| Formula | Symmetry | Theory | Result |
|---|---|---|---|
| La4NiAg3 | P4/mmm, #123 | r2SCAN | unscreened plasma frequency 4.38 eV; RMS Fermi velocity 4.67 ×10⁵ m/s; ρλ 12.8 ×10⁻¹⁶ Ω m²; plasma frequency along the direction where it is lowest 4.12 eV; maximum plasma frequency 4.51 eV; ρ × λ (best axis) 11.7 ×10⁻¹⁶ Ω m² |
| Y3Au2In2 | Cmmm, #65 | r2SCAN | unscreened plasma frequency 3.47 eV; RMS Fermi velocity 4.54 ×10⁵ m/s; ρλ 20.7 ×10⁻¹⁶ Ω m²; plasma frequency along the direction where it is lowest 2.34 eV; maximum plasma frequency 3.94 eV; ρ × λ (best axis) 16.4 ×10⁻¹⁶ Ω m² |
| BaAgCu2F8 | I-4, #82 | r²SCAN+U | unscreened plasma frequency 0.95 eV; RMS Fermi velocity 1.14 ×10⁵ m/s; ρλ 70.3 ×10⁻¹⁶ Ω m²; plasma frequency along the direction where it is lowest 0.14 eV; maximum plasma frequency 1.16 eV; ρ × λ (best axis) 47.3 ×10⁻¹⁶ Ω m² |
| Ca3LaMg2 | Pmc21 | r2SCAN | unscreened plasma frequency 2.09 eV; RMS Fermi velocity 2.28 ×10⁵ m/s; ρλ 28.3 ×10⁻¹⁶ Ω m²; plasma frequency along the direction where it is lowest 2.02 eV; maximum plasma frequency 2.12 eV; ρ × λ (best axis) 26.6 ×10⁻¹⁶ Ω m² |
| Ba3Ge2Si | Pnma, #62 | r2SCAN | unscreened plasma frequency 1.01 eV; RMS Fermi velocity 1.74 ×10⁵ m/s; ρλ 95.7 ×10⁻¹⁶ Ω m²; plasma frequency along the direction where it is lowest 0.69 eV; maximum plasma frequency 1.40 eV; ρ × λ (best axis) 59.5 ×10⁻¹⁶ Ω m² |
| Ba5Si3F | I4/mcm, #140 | r2SCAN | unscreened plasma frequency 1.68 eV; RMS Fermi velocity 2.30 ×10⁵ m/s; ρλ 47.4 ×10⁻¹⁶ Ω m²; plasma frequency along the direction where it is lowest 0.71 eV; maximum plasma frequency 2.00 eV; ρ × λ (best axis) 36.3 ×10⁻¹⁶ Ω m² |
| Ca2CuZn3 | Fmmm, #69 | r2SCAN | unscreened plasma frequency 5.82 eV; RMS Fermi velocity 7.30 ×10⁵ m/s; ρλ 11.7 ×10⁻¹⁶ Ω m²; plasma frequency along the direction where it is lowest 5.48 eV; maximum plasma frequency 6.05 eV; ρ × λ (best axis) 10.8 ×10⁻¹⁶ Ω m² |
| Y3C5 | P4/mmm, #123 | r2SCAN | unscreened plasma frequency 2.65 eV; RMS Fermi velocity 4.81 ×10⁵ m/s; ρλ 37.4 ×10⁻¹⁶ Ω m²; plasma frequency along the direction where it is lowest 1.61 eV; maximum plasma frequency 3.04 eV; ρ × λ (best axis) 28.8 ×10⁻¹⁶ Ω m² |
| CaPt2Sb2 | P21/m, #11 | r2SCAN | unscreened plasma frequency 3.74 eV; RMS Fermi velocity 5.91 ×10⁵ m/s; ρλ 21.9 ×10⁻¹⁶ Ω m²; plasma frequency along the direction where it is lowest 2.57 eV; maximum plasma frequency 4.70 eV; ρ × λ (best axis) 14.8 ×10⁻¹⁶ Ω m² |
| Sr3Rh4Sb4 | Immm, #71 | r2SCAN | unscreened plasma frequency 2.79 eV; RMS Fermi velocity 3.60 ×10⁵ m/s; ρλ 25.1 ×10⁻¹⁶ Ω m²; plasma frequency along the direction where it is lowest 1.96 eV; maximum plasma frequency 3.52 eV; ρ × λ (best axis) 16.5 ×10⁻¹⁶ Ω m² |
| Ta3Ir4Ga | Pmmm | r2SCAN | unscreened plasma frequency 5.87 eV; RMS Fermi velocity 5.86 ×10⁵ m/s; ρλ 9.11 ×10⁻¹⁶ Ω m²; plasma frequency along the direction where it is lowest 2.78 eV; maximum plasma frequency 7.37 eV; ρ × λ (best axis) 5.70 ×10⁻¹⁶ Ω m² |
| ZrTaC | Pmmn, #59 | r2SCAN | unscreened plasma frequency 3.84 eV; RMS Fermi velocity 4.33 ×10⁵ m/s; ρλ 15.1 ×10⁻¹⁶ Ω m²; plasma frequency along the direction where it is lowest 2.35 eV; maximum plasma frequency 4.66 eV; ρ × λ (best axis) 10.7 ×10⁻¹⁶ Ω m² |
| Mn2AlO6 | P-31m, #162 | r²SCAN+U | unscreened plasma frequency 1.26 eV; RMS Fermi velocity 0.88 ×10⁵ m/s; ρλ 28.8 ×10⁻¹⁶ Ω m²; plasma frequency along the direction where it is lowest 1.10 eV; maximum plasma frequency 1.54 eV; ρ × λ (best axis) 20.0 ×10⁻¹⁶ Ω m² |
| Ti2TaTe6 | C2/m, #12 | r²SCAN+rVV10 | unscreened plasma frequency 3.03 eV; RMS Fermi velocity 4.46 ×10⁵ m/s; ρλ 25.2 ×10⁻¹⁶ Ω m²; plasma frequency along the direction where it is lowest 1.20 eV; maximum plasma frequency 3.84 eV; ρ × λ (best axis) 16.0 ×10⁻¹⁶ Ω m² |
| Cs4KMg3F12 | Im-3m | r2SCAN | unscreened plasma frequency 0.56 eV; RMS Fermi velocity 0.40 ×10⁵ m/s; ρλ 70.7 ×10⁻¹⁶ Ω m²; current spin polarisation P -100 % |
| Y3Mg2Au3Sn | Amm2, #38 | r2SCAN | unscreened plasma frequency 3.20 eV; RMS Fermi velocity 4.41 ×10⁵ m/s; ρλ 22.2 ×10⁻¹⁶ Ω m²; plasma frequency along the direction where it is lowest 2.41 eV; maximum plasma frequency 4.31 eV; ρ × λ (best axis) 12.4 ×10⁻¹⁶ Ω m² |
| Ti6MnCo5 | Immm, #71 | r2SCAN | unscreened plasma frequency 3.49 eV; RMS Fermi velocity 3.38 ×10⁵ m/s; ρλ 14.9 ×10⁻¹⁶ Ω m²; plasma frequency along the direction where it is lowest 3.09 eV; maximum plasma frequency 3.77 eV; ρ × λ (best axis) 13.0 ×10⁻¹⁶ Ω m² |
| SrMg3Zn | P21/m, #11 | r2SCAN | unscreened plasma frequency 3.94 eV; RMS Fermi velocity 5.65 ×10⁵ m/s; ρλ 19.8 ×10⁻¹⁶ Ω m²; plasma frequency along the direction where it is lowest 3.49 eV; maximum plasma frequency 4.29 eV; ρ × λ (best axis) 17.6 ×10⁻¹⁶ Ω m² |
| Mn2As3 | R-3c, #167 | r2SCAN | unscreened plasma frequency 3.66 eV; RMS Fermi velocity 5.11 ×10⁵ m/s; ρλ 19.5 ×10⁻¹⁶ Ω m²; plasma frequency along the direction where it is lowest 3.27 eV; maximum plasma frequency 3.84 eV; ρ × λ (best axis) 18.0 ×10⁻¹⁶ Ω m² |
| CaRuIrSi2 | I-4m2 | r2SCAN | unscreened plasma frequency 3.95 eV; RMS Fermi velocity 4.44 ×10⁵ m/s; ρλ 15.2 ×10⁻¹⁶ Ω m²; plasma frequency along the direction where it is lowest 3.69 eV; maximum plasma frequency 4.42 eV; ρ × λ (best axis) 11.7 ×10⁻¹⁶ Ω m² |
| TaPd6Te | P4/mmm, #123 | r2SCAN | unscreened plasma frequency 3.86 eV; RMS Fermi velocity 4.46 ×10⁵ m/s; ρλ 16.3 ×10⁻¹⁶ Ω m²; plasma frequency along the direction where it is lowest 3.67 eV; maximum plasma frequency 3.95 eV; ρ × λ (best axis) 16.2 ×10⁻¹⁶ Ω m² |
| Y2AgZn3Al4 | P-4m2, #115 | r2SCAN | unscreened plasma frequency 4.88 eV; RMS Fermi velocity 7.34 ×10⁵ m/s; ρλ 15.9 ×10⁻¹⁶ Ω m²; plasma frequency along the direction where it is lowest 4.73 eV; maximum plasma frequency 4.96 eV; ρ × λ (best axis) 15.3 ×10⁻¹⁶ Ω m² |
| Ti8Ga4C3N | P-3m1 | r2SCAN | unscreened plasma frequency 3.39 eV; RMS Fermi velocity 4.17 ×10⁵ m/s; ρλ 19.1 ×10⁻¹⁶ Ω m²; plasma frequency along the direction where it is lowest 1.61 eV; maximum plasma frequency 3.99 eV; ρ × λ (best axis) 13.8 ×10⁻¹⁶ Ω m² |
| Y2AuSi2 | P4/mbm | r2SCAN | unscreened plasma frequency 3.57 eV; RMS Fermi velocity 4.73 ×10⁵ m/s; ρλ 19.1 ×10⁻¹⁶ Ω m²; plasma frequency along the direction where it is lowest 3.29 eV; maximum plasma frequency 3.71 eV; ρ × λ (best axis) 19.0 ×10⁻¹⁶ Ω m² |